Calculated properties

* orthorhombic BaTlVO$_{4}$ (space group Pnma): PBE+U magnetic moment 0.00 μB/formula unit
* HfTa15O35 (space group Amm2): r²SCAN magnetic moment 0.00 μB/formula unit
* cubic Ba$_{2}$OsInO$_{6}$ (space group Fm-3m): PBEsol+U (remark: not the ground state) magnetic moment 3.02 μB/formula unit
* Hf3Cr2C2N3 (space group I4mm): LDA (remark: another spin order may be lower) magnetic moment 5.06 μB/formula unit
* trigonal NiFePdCo (space group P31m): GGA-PBE (remark: another spin order may be lower) magnetic moment 5.49 μB/formula unit
* PrCrO3 (space group Pnma): r²SCAN+U (remark: 4f moments left out) magnetic moment 0.00 μB/formula unit
* AuO2 (space group Pnnm): r²SCAN magnetic moment 0.00 μB/formula unit
* orthorhombic MnTcO$_{3}$ (space group Pnma): r²SCAN+U magnetic moment 0.00 μB/formula unit